Simulation summary

Th3O4NH in P3m1 | DFT-r2SCAN | conventional cell volume (9 atoms): 132.4 Å³
tetragonal nickel aluminum selenide Ni$_{5}$AlSe$_{2}$ in I4/mmm, #139 | DFT (LDA) | volume of the conventional unit cell: 218.4 Å³ | number of formula units Z: 2
orthorhombic ZnGeN2 in Pna21 | DFT-PBEsol | unit cell volume: 181.2 Å³ | number of formula units Z: 4
FrCsPtH2 in I4mm | DFT-PBEsol | volume of the unit cell: 254.2 Å³ | number of formula units Z: 2
tetragonal Y-Rh-Ni compound Y$_{2}$RhNi in P4/mmm, #123 | DFT-r2SCAN | volume of the unit cell: 78.24 Å³ | number of atoms in the cell: 4
tetragonal calcium scandium niobium oxide Ca$_{2}$ScNbO$_{6}$ in P4/mmm, #123 | DFT-PBE | unit cell volume (Z = 1): 131.1 Å³ | volume per atom: 13.11 Å³
triclinic zirconium titanium oxide ZrTi$_{2}$O$_{6}$ in P1, #1 | DFT-HSE06 | volume of the unit cell: 389.5 Å³ | number of formula units Z: 4
monoclinic magnesium niobium oxide Mg$_{2}$NbO$_{3}$ in C2/m, #12 | PET-OMat-S (machine-learned potential) | unit cell volume: 124.8 Å³ | number of formula units Z: 2
GeSb2S4 in I-4m2 | DFT (LDA) | cell volume V (Z = 2): 309.2 Å³ | volume per atom: 22.09 Å³
c-HfO$_{2}$ | DFT-PBEsol | unit cell volume (12 atoms): 126.5 Å³
rhombohedral CdZn$_{4}$S$_{3}$Se$_{2}$ in R3m, #160 | DFT (LDA) | cell volume V (hexagonal axes): 630.8 Å³ | number of formula units Z: 3 | volume per atom: 21.03 Å³
orthorhombic scandium iron silicide ScFe$_{2}$Si$_{2}$ in Pbcm, #57 | DFT-PBE | volume of the conventional unit cell (Z = 4): 263.2 Å³
NbRuNiSi2 in I-4m2 | DFT (LDA) | cell volume V: 133.7 Å³ | number of atoms in the cell: 10
Ba2Pd2Al in Fdd2 | DFT-PBEsol | unit cell volume (Z = 8): 1039 Å³ | volume per atom: 25.96 Å³
orthorhombic Fe-Co-Pt-Ni compound Fe$_{2}$CoPt$_{2}$Ni$_{3}$ in Pmm2, #25 | EAM (force field) | unit cell volume: 93.99 Å³ | number of atoms in the cell: 8
Cd3Zn2S5 in C2 | DFT-PBEsol | cell volume: 446.2 Å³ | number of formula units Z: 2
hexagonal chromium sulfide CrS in P6$_{3}$/mmc, #194 | DFT-PBEsol | unit cell volume (4 atoms): 53.21 Å³
rhombohedral Al$_{4}$B$_{6}$O$_{15}$ in R3, #146 | r2SCAN+rVV10 | conventional cell volume (hexagonal axes): 726.8 Å³ | number of formula units Z: 3
trigonal Al$_{2}$PSb in P3m1, #156 | DFT-PBEsol | cell volume: 98.02 Å³ | number of formula units Z: 1 | volume per atom: 24.51 Å³
tetragonal barium zinc bismuth arsenide BaZnBiAs in I4/mmm, #139 | DFT-r2SCAN | volume of the conventional unit cell: 458.9 Å³ | number of formula units Z: 4
Au3NbSeTe3 in R3m | MACE-MPA-0 (machine-learned potential) | unit cell volume (hexagonal axes): 723.6 Å³ | number of atoms in the cell: 24
monoclinic ordered In$_{0.5}$Al$_{0.25}$Ga$_{0.25}$Te$_{0.25}$Se$_{0.75}$ in Cm, #8 | DFT-r2SCAN | volume of the unit cell (16 atoms): 462.6 Å³
orthorhombic strontium copper scandium sulfide SrCuScS$_{3}$ in Cmcm, #63 | HSEsol | unit cell volume: 466.1 Å³ | number of atoms in the cell: 24 | volume per atom: 19.42 Å³
trigonal NbMoCN in P3m1, #156 | AM05 | unit cell volume: 41.84 Å³ | number of formula units Z: 1